Simulation summary

LaH (Fm-3m, No. 225); PBEsol; calculated energy gap 0.00 eV